Calculated properties

r2SCAN+rVV10 predicts that Na2Ca3Br8 (space group C2/m, no. 12) has an energy above the convex hull of 19 meV per atom, a cohesive energy (E_coh) of 3.72 eV/atom and a volumetric mass density of 3.28 g/cm^3.

r2SCAN predicts that Ba5Bi5O13 (space group C2) has an energy above the convex hull of 57 meV per atom, a cohesive energy (E_coh) of 4.56 eV/atom, a volumetric mass density of 7.66 g/cm^3 and an energy of formation including the spin-orbit interaction of -1.925 eV/atom.

r2SCAN predicts that CsBePO4 (space group Pnma, no. 62) has an energy above the convex hull of 0.0 meV per atom, a cohesive energy (E_coh) of 5.44 eV/atom and a volumetric mass density of 3.96 g/cm^3.

r2SCAN+rVV10 gives NaPbSI (space group R3m, no. 160) an energy above the convex hull of 48 meV per atom, a cohesive energy (E_coh) of 3.22 eV/atom, a volumetric mass density of 5.53 g/cm^3 and an energy of formation including the spin-orbit interaction of -0.959 eV/atom.

r2SCAN+U+rVV10 predicts that CsMgVBr6 (space group C2, no. 5) has an energy above the convex hull of 54 meV per atom and a volumetric mass density of 3.60 g/cm^3.

r2SCAN+rVV10 gives SrAcAgS3 (space group Cmcm) an energy above the convex hull of 77 meV per atom, a cohesive energy (E_coh) of 4.91 eV/atom, a volumetric mass density of 5.55 g/cm^3 and an energy of formation including the spin-orbit interaction of -1.875 eV/atom.

r2SCAN+rVV10 gives GaSb3Se6 (space group Cmc2_1, no. 36) an energy above the convex hull of 91 meV per atom, a cohesive energy (E_coh) of 3.06 eV/atom, a volumetric mass density of 5.22 g/cm^3 and an energy of formation including the spin-orbit interaction of -0.293 eV/atom.

r2SCAN+U+rVV10 predicts that Cs2MnInCl6 (space group R-3m) has an energy above the convex hull of 53 meV per atom and a volumetric mass density of 3.66 g/cm^3.

r2SCAN+rVV10 gives KBiZn2Cl8 (space group R-3, no. 148) an energy above the convex hull of 44 meV per atom, a cohesive energy (E_coh) of 2.93 eV/atom, a volumetric mass density of 3.48 g/cm^3 and an energy of formation including the spin-orbit interaction of -1.447 eV/atom.

r2SCAN+rVV10 predicts that Cs2AuH (space group Cmcm, no. 63) has an energy above the convex hull of 27 meV per atom, a cohesive energy (E_coh) of 2.21 eV/atom, a volumetric mass density of 5.35 g/cm^3 and an energy of formation including the spin-orbit interaction of -0.263 eV/atom.

r2SCAN+rVV10 gives Tl3Ho2TmSe6 (space group C2/m, no. 12) (remark: 4f levels left out) an energy above the convex hull of 0.0 meV per atom, a volumetric mass density of 7.84 g/cm^3 and an energy of formation including the spin-orbit interaction of -1.568 eV/atom.

r2SCAN+rVV10 gives AgSnAsSe3 (space group P2_1/m, no. 11) an energy above the convex hull of 97 meV per atom, a cohesive energy (E_coh) of 3.15 eV/atom, a volumetric mass density of 6.19 g/cm^3 and an energy of formation including the spin-orbit interaction of -0.175 eV/atom.

r2SCAN gives Mg3VN3 (space group Cmcm, no. 63) an energy above the convex hull of 43 meV per atom, a cohesive energy (E_coh) of 4.46 eV/atom and a volumetric mass density of 3.31 g/cm^3.

r2SCAN gives Cs3NaAg2F9 (space group P-3m1, no. 164) an energy above the convex hull of 16 meV per atom, a cohesive energy (E_coh) of 3.38 eV/atom and a volumetric mass density of 5.20 g/cm^3.

r2SCAN+rVV10 gives K2PbPaS4 (space group P2/m, no. 10) an energy above the convex hull of 9 meV per atom, a cohesive energy (E_coh) of 4.53 eV/atom, a volumetric mass density of 4.85 g/cm^3 and an energy of formation including the spin-orbit interaction of -1.486 eV/atom.

r2SCAN predicts that Ba2AgF6 (space group Cmce, no. 64) has an energy above the convex hull of 14 meV per atom, a cohesive energy (E_coh) of 4.58 eV/atom and a volumetric mass density of 5.61 g/cm^3.